First-principles data

Pd$_9$Mn$_2$V [P4/mmm, No. 123] by r²SCAN => Pd–Pd nearest-neighbor distance 2.72 Å, nearest-neighbour V–Pd distance 2.72 Å, nearest-neighbour Mn–Pd distance 2.73 Å
Pd$_9$HfY$_2$ [P4/mmm, No. 123] by r²SCAN => nearest-neighbour Hf–Pd distance 2.79 Å, Pd–Pd nearest-neighbor distance 2.79 Å, nearest-neighbour Y–Pd distance 2.87 Å
CoHPO$_4$·H$_2$O [R$\bar{3}$, No. 148] by r2SCAN+U => nearest-neighbour H–O distance 0.98 Å, nearest-neighbour P–O distance 1.52 Å, nearest-neighbour Co–O distance 2.05 Å
MgSc$_2$H$_2$ [I4/mmm, No. 139] by r²SCAN => nearest-neighbour Sc–H distance 2.05 Å, nearest-neighbour Sc–Mg distance 3.14 Å
Mn$_2$K$_3$Br$_2$Cl$_5$ [I4/mmm, No. 139] by r2SCAN+U+rVV10 => nearest-neighbour Mn–Cl distance 2.50 Å, nearest-neighbour Mn–Br distance 2.64 Å, nearest-neighbour K–Br distance 3.25 Å, nearest-neighbour K–Cl distance 3.32 Å
Mg5AgGa4 [P4/mmm] by r²SCAN => nearest-neighbour Mg–Ag distance 2.87 Å, nearest-neighbour Mg–Ga distance 2.89 Å
Zn$_2$MgSr$_6$ [Immm, No. 71] by r²SCAN => Zn–Zn nearest-neighbor distance 2.59 Å, nearest-neighbour Sr–Zn distance 3.27 Å, nearest-neighbour Sr–Mg distance 3.62 Å
LaMoP$_2$O$_8$ [P$\bar{3}$m1, No. 164] by r2SCAN+U => nearest-neighbour P–O distance 1.52 Å, nearest-neighbour Mo–O distance 2.10 Å, nearest-neighbour La–O distance 2.57 Å
Sn$_2$PbRb$_2$Se$_4$ [C2/m, No. 12] by r2SCAN+rVV10 => nearest-neighbour Sn–Se distance 2.63 Å, nearest-neighbour Pb–Se distance 3.06 Å, nearest-neighbour Rb–Se distance 3.36 Å
cubic lanthanum gallate by r²SCAN => nearest-neighbour Ga–O distance 1.94 Å, nearest-neighbour La–O distance 2.74 Å
PdNa$_2$S$_2$ [Immm, No. 71] by r²SCAN => nearest-neighbour Pd–S distance 2.36 Å, nearest-neighbour Na–S distance 2.99 Å
Ta$_2$FeSe$_4$ [C2/m, No. 12] by r²SCAN => nearest-neighbour Fe–Se distance 2.53 Å, nearest-neighbour Ta–Se distance 2.57 Å